According to SOGGA11, Rh2ZnAl (Fm-3m) (+2% uniaxial strain along [001], other dimensions held) has a lowest optical phonon at the zone centre (negative if imaginary) of 163.7 cm⁻¹.
According to BEEF-vdW, CaPd2Sn (R-3m) has a lowest optical phonon at the zone centre (negative if imaginary) of 69.75 cm⁻¹.
At the rVV10 level, ZrSHCl (R3m) (uniaxially strained by -1.2% along [1$\bar{1}$00]) shows a lowest optical phonon at the zone centre (negative if imaginary) of 175.2 cm⁻¹.
At the r2SCAN level, Zn$_{2}$Mg$_{2}$S$_{3}$Te (R3m) shows a lowest optical phonon at the zone centre (negative if imaginary) of 34.55 cm⁻¹.
At the HSE06 level, Ra$_{2}$NaO$_{6}$Cl (Fm$\bar{3}$m) shows a lowest optical phonon at the zone centre (negative if imaginary) of 96.46 cm⁻¹.